Simulation summary

r2SCAN+rVV10 run on C4H6AgN3 [#33] finished: average Bader volume of Ag = 21.8 Å^3, average Bader volume of C = 8.5 Å^3, average Bader volume of N = 12.9 Å^3, average Bader volume of H = 6.3 Å^3
HSE06 + SOC run on simmonsite (Na2LiAlF6), p-type transport (remark: The holes are so heavy that they may hop rather than move in bands, which the calculation assumes) finished: Seebeck coefficient α for a doping density of 1e+18/cm³ at 300 K = 864 μV K⁻¹, Seebeck coefficient α for a doping density of 1e+19/cm³ at 300 K = 665 μV K⁻¹, Seebeck coefficient α for a doping density of 1e+20/cm³ at 300 K = 467 μV K⁻¹, Seebeck coefficient α for a doping density of 1e+21/cm³ at 300 K = 268 μV K⁻¹